First-principles data

ilmenite-type LiTaO3 (space group R-3) / LDA / unit cell volume (hexagonal axes, 30 atoms): 319.6 Å³ / volume per atom: 10.65 Å³
Sm2TcAl3 (space group P6_3/mmc, no. 194) / r²SCAN / unit cell volume (12 atoms): 242.3 Å³
ScInGaN3 (space group C2/c, no. 15) / PET-MAD-S 1.6 (machine-learned potential) / unit cell volume: 266.9 Å³ / number of atoms in the cell: 24
normal spinel magnesium thioindate / PBEsol / unit cell volume (56 atoms): 1241 Å³
cupric molybdate (space group Cmcm, no. 63) / HSE06 / unit cell volume: 314.8 Å³ / number of atoms in the cell: 24 / volume per atom: 13.12 Å³
Ba3SrNb2O9 (space group P6_3/mmc, no. 194) / PBEsol / unit cell volume (30 atoms): 489.7 Å³
HgTcO4 (space group R-3, no. 148) / r²SCAN / unit cell volume (hexagonal axes): 825.8 Å³ / number of formula units Z: 6
Ir2O3 (space group R-3c) / r²SCAN / unit cell volume (hexagonal axes, 30 atoms): 329.7 Å³ / volume per atom: 10.99 Å³
Ruddlesden-Popper Sr2TiO4 (space group I4/mmm) / vdW-DF2 / unit cell volume (14 atoms): 202.6 Å³ / volume per atom: 14.47 Å³
Ta2NiAl3 (space group P6_3/mmc, no. 194) / r2SCAN+rVV10 / unit cell volume: 173.9 Å³ / number of atoms in the cell: 12
EuSc2ThO6 (space group Pmn2_1, no. 31) / r²SCAN / unit cell volume: 263.2 Å³ / number of atoms in the cell: 20
GaAsP2Te6 (space group R3, no. 146) / LDA / unit cell volume (hexagonal axes): 826.6 Å³ / number of formula units Z: 3 / volume per atom: 27.55 Å³
CsBi2F7 (space group P-3m1, no. 164) / r²SCAN / unit cell volume (Z = 1): 162.1 Å³
AgCu7 (space group P-6m2, no. 187) / PBEsol / unit cell volume: 106.1 Å³ / number of formula units Z: 1 / volume per atom: 13.27 Å³
Cs2InGaF6 (space group R-3m, no. 166) / r2SCAN+rVV10 / unit cell volume (hexagonal axes, 60 atoms): 1204 Å³
Ba2PtI (space group P21/m) / HSE06 / unit cell volume: 299.1 Å³ / number of atoms in the cell: 8
AuAlS2 (space group I-42d, no. 122) / PBEsol / unit cell volume (Z = 4): 329.6 Å³ / volume per atom: 20.60 Å³
In3AgSn (space group Cm, no. 8) / PBEsol / unit cell volume: 237.4 Å³ / number of formula units Z: 2
ytterbium oxysulfide (space group P-3m1, no. 164) / r²SCAN / unit cell volume (5 atoms): 76.59 Å³
BeCd2SSe2 (space group Cm, no. 8) / PBEsol / unit cell volume (12 atoms): 272.3 Å³
tetragonal tricadmium diphosphide / revTPSS / unit cell volume (Z = 8): 941.6 Å³
Ag2GaBSe4 (space group I-4) / HSE06 / unit cell volume: 353.0 Å³ / number of formula units Z: 2 / volume per atom: 22.06 Å³
C49 zirconium disilicide / r²SCAN / unit cell volume (12 atoms): 201.0 Å³
Ba2PdO2Cl2 (space group I4/mmm) / r2SCAN+rVV10 / unit cell volume: 284.9 Å³ / number of atoms in the cell: 14
Li2HfZn3 (space group P4/mmm, no. 123) / r2SCAN+SOC / unit cell volume: 92.36 Å³ / number of formula units Z: 1 / volume per atom: 15.39 Å³
ScRuRhGa (space group F-43m, no. 216) / PET-OMat-S (machine-learned potential) / unit cell volume: 242.8 Å³ / number of formula units Z: 4 / volume per atom: 15.18 Å³
Mg3CdS4 (space group R-3m, no. 166) / PBEsol+D3(BJ) / unit cell volume (hexagonal axes): 422.8 Å³ / number of formula units Z: 3
K2CaSnF6 (space group Pc, no. 7) / r2SCAN+rVV10 / unit cell volume (20 atoms): 340.6 Å³
Au5NiP (space group P4/mmm) / r²SCAN / unit cell volume (Z = 1): 118.7 Å³
Nb3ReSe8 (space group Cm) / r2SCAN+D3(BJ) / unit cell volume: 515.6 Å³ / number of formula units Z: 2 / volume per atom: 21.48 Å³
AcPtBi (space group R3m, no. 160) / r2SCAN+rVV10 / unit cell volume (hexagonal axes, 9 atoms): 270.5 Å³ / volume per atom: 30.06 Å³
CaCu2H4 (space group P4/mmm, no. 123) / r²SCAN / unit cell volume: 81.20 Å³ / number of formula units Z: 1 / volume per atom: 11.60 Å³